Formula & Symmetry & Case & Method & Remark & Result \\
\hline
Zr10Ga3Bi3 & P-62m & neutral Ga antisite on the Zr site (next to 3 Bi, 2 Ga and 10 Zr), 32-site supercell & r2SCAN meta-GGA & - & mean outward relaxation of the nearest neighbours around the defect 0.025 Å; maximum change in position of a host atom 0.387 Å \\
HfZrO4 & I4_1md & neutral O monovacancy (site 2 of 5), 48-site supercell & r2SCAN meta-GGA & doubtful: the result may have an error that comes from the set-up or the analysis & mean outward relaxation of the nearest neighbours around the defect -0.056 Å \\